crystal & space group & case & method & remark & result \\
\hline
Dy3InC & Pm-3m & - & r²SCAN & - & Drude plasma energy ħΩ_p 0.70 eV; square root of the mean-square Fermi velocity 2.50 ×10⁵ m/s; ρ·λ 271 ×10⁻¹⁶ Ω m² \\
thallium tantalum selenide & I-43m & electrons in the conduction band & r²SCAN + SOC & - & S at carrier concentration 1e+18 cm⁻³ and T = 300 K -518 μV/K; S at carrier concentration 1e+19 cm⁻³ and T = 300 K -322 μV/K; S at carrier concentration 1e+20 cm⁻³ and T = 300 K -146 μV/K; S at carrier concentration 1e+21 cm⁻³ and T = 300 K -83 μV/K \\
SrCa2Ag2Sn2 & R-3m & - & r²SCAN & - & Sr 4d projected DOS at the Fermi level (states/eV per Sr atom) 0.12; Ca 3d projected DOS at the Fermi level (states/eV per Ca atom) 0.18; Ag 4d projected DOS at the Fermi level (states/eV per Ag atom) 0.016; Sn 5s projected DOS at the Fermi level (states/eV per Sn atom) 0.001; Sn 5p projected DOS at the Fermi level (states/eV per Sn atom) 0.10 \\
Ag4Bi3InS8 & R-3m & holes & HSE06 + SOC & - & S at carrier concentration 1e+18 cm⁻³ and T = 300 K 91 μV/K; S at carrier concentration 1e+19 cm⁻³ and T = 300 K 266 μV/K; S at carrier concentration 1e+20 cm⁻³ and T = 300 K 134 μV/K; S at carrier concentration 1e+21 cm⁻³ and T = 300 K 76 μV/K \\
aluminum-hafnium-oxygen glass (25 at.% Al, 12.5 at.% Hf and 62.5 at.% O) & - & Nb_Al defect, site-to-site average & HSE & this method failed its lab check; a learned potential made the glass & (2+/+) defect level above the top of the valence band 3.20 eV; (2+/+) defect level below the bottom of the conduction band 2.53 eV; (+/0) defect level above the top of the valence band 4.19 eV; (+/0) defect level below the bottom of the conduction band 1.54 eV; (0/-) defect level above the top of the valence band 4.78 eV; (0/-) defect level below the bottom of the conduction band 0.95 eV \\
PtNi6 & R-3 & - & r²SCAN & - & magnetic moment 0.71 Bohr magnetons per atom \\
V3Rh6Ga & P21/m & - & r²SCAN & - & ΔH_f -0.47 eV atom⁻¹ \\
CdCr2VO6 & R3 & uniaxial strain ∥ [11-20]: +3%, transverse dimensions constant & r²SCAN & - & largest local magnetic moment (spin contribution) 2.603 μB; tension-positive uniaxial stress 8.012 GPa \\
Cs5Sc12O8N8 & P2/m & - & r²SCAN+rVV10 & - & ρ 3.28 g cm⁻³; energy relative to competing phases 35 meV/atom; cohesion energy 6.00 eV atom⁻¹; N(E_F) 0.10 per eV per atom \\
Ba2CaIn2O6 & I4/mmm & electrons in the conduction band & HSE06 + SOC & - & S at carrier concentration 1e+18 cm⁻³ and T = 900 K -518 μV/K; S at carrier concentration 1e+19 cm⁻³ and T = 900 K -323 μV/K; S at carrier concentration 1e+20 cm⁻³ and T = 900 K -145 μV/K \\
CrMn6P4 & P-6m2 & - & r²SCAN & - & reflectance at 450 nm 49 %; reflectance at 550 nm 50 %; reflectance at 633 nm 51 %; reflectance at 650 nm 51 % \\
NbI2Br2 & Immm & - & HSE & - & calculated min. direct gap 1.74 eV; calculated E_gap with SO coupling 1.65 eV; calculated direct gap E_g,dir with spin-orbit coupling included 1.65 eV \\
cinnabar-type mercury monoxide & - & +1.6% strain applied along the [0001] axis & r²SCAN+D3(BJ) & - & lowest zone-centre optic mode frequency (negative when imaginary) 38.10 cm-1 \\
Mg3WN4 & C2/m & -0.5% biaxial strain parallel to (001) & r²SCAN & - & m_h* (harmonic average over directions) 0.775 m_0; energy difference ΔE with respect to the unstrained lattice 0.328 meV/atom; average in-plane normal stress (+ tensile, − compressive) -0.720 GPa \\
Y3Ir2PdIn2Sn & Amm2 & - & r²SCAN & - & absorption cross section per unit volume of a small sphere in water from 400 to 700 nm 16 μm²/μm³; absorption cross section per unit volume of a small sphere in water from 700 to 1350 nm 6.1 μm²/μm³ \\
CaAu2Zr3O8 & P-3m1 & - & r²SCAN & - & V/N 13.6 A^3/atom \\
Ti3Fe2Ni & P4/mmm & - & r²SCAN & - & V/N 13.3 A^3/atom \\
PdGaSb & F-43m & - & r²SCAN & - & density of states at the Fermi level 0.32 per eV per atom \\
KSr2Mg2O2F5 & I4/mmm & - & r²SCAN+rVV10 & - & magnetic moment 0.00 Bohr magnetons per atom \\
BaMg9Al2 & I41/amd & - & r²SCAN & - & Drude plasma energy ħΩ_p 2.87 eV; square root of the mean-square Fermi velocity 3.96 ×10⁵ m/s; ρ·λ 25.8 ×10⁻¹⁶ Ω m²; lowest plasma frequency ω_p 2.54 eV; maximum plasma energy ħω_p 3.44 eV; product of bulk resistivity and mean free path (ρ_0λ) along the optimal axis 19.5 ×10⁻¹⁶ Ω m² \\
chalcopyrite-ordered GaSb0.5As0.5 & - & - & r²SCAN + SOC & The undoped crystal's own electrons and holes change the coefficient by 10 μV/K or more up to 10¹⁸ per cm³ at 900 K, and the second set's often at heavier doping and lower temperature too. Those values hang on the gap, and on giving electrons and holes the same relaxation time. r2SCAN usually makes a gap too narrow. HSE06 gives these bands a gap of 0.97 eV & number density of carriers of each sign without doping at 300 K 2.3e+13 per cm³; number density of carriers of each sign without doping at 600 K 2.1e+16 per cm³; number density of carriers of each sign without doping at 900 K 4e+17 per cm³ \\
PdPbCl6 & R-3m & - & HSE & - & calculated minimum direct band gap 1.610 eV \\
Ag2Au3 & P4/m & - & r²SCAN & - & calculated E_gap with SO coupling 0.00 eV \\
La6AgZn3 & P21/m & - & r²SCAN & - & bulk resistivity times mean free path along the axis where the product is largest 38.5 ×10⁻¹⁶ Ω m² \\